PbGeCSi (space group R3m) by SevenNet-l3i5 (machine-learned potential) => volume of the conventional unit cell (hexagonal axes) 223.7 Å³, number of atoms in the cell 12
CsBaHO (space group F-43m) by r²SCAN => unit cell volume (Z = 16) 1657 Å³
Sr3As11P3 (space group P2_1) by r2SCAN+rVV10 => cell volume V (34 atoms) 860.9 Å³
Ga3Cd3Sb3SeS2 (space group Cm) by r²SCAN => unit-cell volume (Z = 2) 664.8 Å³